First-principles data

When Zr4Te7Se (space group P3m1) is calculated with r2SCAN+rVV10, the D(E) averaged from about 0.4 eV below to about 0.4 eV above EF is 0.232 states/eV per atom.
When a substitutional bismuth impurity at the selenium site in Y4SiAs2Se (space group #119) (1 in 8) is calculated with HSE06, the D(E) averaged from about 0.4 eV below to about 0.4 eV above EF is 0.172 states/eV per atom.
When P substituting for S (site 1 of 3) in PtTa2S6 (space group C2/m) (1 in 18) is calculated with SOGGA, the D(E) averaged from about 0.4 eV below to about 0.4 eV above EF is 0.196 states/eV per atom.
When VWMoPd (space group P4mm) (P4mm order with 29% unlike pairs) is calculated with SOGGA, the D(E) averaged from about 0.4 eV below to about 0.4 eV above EF is 0.706 states/eV per atom.
We ran MS-PBEl on CoNi5Ge2 (space group Pbam) and found that its D(E) averaged from about 0.4 eV below to about 0.4 eV above EF is 0.506 states/eV per atom, its spin polarization near the Fermi level is -18.74 % and its maximum local spin moment is 1.090 μ_B.
When PtNi2 (space group #164) is calculated with PBEsol+SOC, the D(E) averaged from about 0.4 eV below to about 0.4 eV above EF is 1.497 states/eV per atom, the maximum local spin moment is 0.723 μ_B and the highest atom-resolved orbital moment mL in absolute value is 0.060 μ_B.
We ran PBEsol on a neutral calcium antisite on the antimony site (3-fold site) in CaSb3 (space group #12) (32-atom cell) and found that its D(E) averaged from about 0.4 eV below to about 0.4 eV above EF is 0.342 states/eV per atom.
We ran vdW-DF-cx on orthorhombic PtSi (space group #62) and found that its D(E) averaged from about 0.4 eV below to about 0.4 eV above EF is 0.247 states/eV per atom.
We ran BLYP on CuZnSr2O4 (space group #38) and found that its D(E) averaged from about 0.4 eV below to about 0.4 eV above EF is 0.559 states/eV per atom and its maximum local spin moment is 0.000 μ_B.
We ran OFR2 on a neutral Li interstitial in GeSi6C6Sn (space group Cm) (42-atom cell) and found that its D(E) averaged from about 0.4 eV below to about 0.4 eV above EF is 0.107 states/eV per atom.
We ran optB86b-vdW on Al5Ni2Nb (space group #12) and found that its D(E) averaged from about 0.4 eV below to about 0.4 eV above EF is 0.321 states/eV per atom.
We ran r2SCAN on a substitutional iridium impurity at the aluminum site in AlCo2Si2 (space group #164) (1 in 6) and found that its D(E) averaged from about 0.4 eV below to about 0.4 eV above EF is 0.443 states/eV per atom.
We ran PBEsol on Nb4MnRu (space group Pmmn) and found that its D(E) averaged from about 0.4 eV below to about 0.4 eV above EF is 0.741 states/eV per atom.
We ran PBEsol on Cu2O (space group #96) and found that its D(E) averaged from about 0.4 eV below to about 0.4 eV above EF is 0.071 states/eV per atom and its total energy with respect to the Pn-3m structure is 150.3 meV atom⁻¹.
When IrGe4 (space group P3121) is calculated with r2SCAN+SOC, the D(E) averaged from about 0.4 eV below to about 0.4 eV above EF is 0.208 states/eV per atom.
We ran r2SCAN on a neutral S interstitial in Sc2ZrS3 (space group P63/mmc) (36-atom cell) and found that its D(E) averaged from about 0.4 eV below to about 0.4 eV above EF is 0.472 states/eV per atom.
We ran HSE12 on a substitutional aluminum impurity at the tin site in Sn2AuPd8 (space group #2) (1 in 6) and found that its D(E) averaged from about 0.4 eV below to about 0.4 eV above EF is 0.270 states/eV per atom.
We ran r2SCAN on NiMoNb2 (space group #123) and found that its D(E) averaged from about 0.4 eV below to about 0.4 eV above EF is 0.905 states/eV per atom.
We ran N12 on a substitutional indium impurity at the magnesium site in CoMgAs (space group #62) (1 in 8) and found that its D(E) averaged from about 0.4 eV below to about 0.4 eV above EF is 0.620 states/eV per atom, its spin polarization near the Fermi level is -0.07 %, its total spin moment per cell is 2.509 μ_B and its maximum local spin moment is 0.340 μ_B.
We ran r2SCAN on a substitutional palladium impurity at the silver site in InZn2AgSr (space group #5) (1 in 5) and found that its D(E) averaged from about 0.4 eV below to about 0.4 eV above EF is 0.482 states/eV per atom.
When Pt8YSr3 (space group #8) is calculated with HSE06, the D(E) averaged from about 0.4 eV below to about 0.4 eV above EF is 0.513 states/eV per atom.
We ran optPBE-vdW on FeSb2O6 (space group #136) and found that its D(E) averaged from about 0.4 eV below to about 0.4 eV above EF is 0.208 states/eV per atom, its spin polarization near the Fermi level is -85.25 % and its maximum local spin moment is 3.651 μ_B.
We ran r2SCAN on Ag6NiMn (space group #139) (at 12 GPa) and found that its D(E) averaged from about 0.4 eV below to about 0.4 eV above EF is 0.439 states/eV per atom and its maximum local spin moment is 4.102 μ_B.
When TaRuRhNi (space group Pmmm) is calculated with PBEsol, the D(E) averaged from about 0.4 eV below to about 0.4 eV above EF is 0.832 states/eV per atom.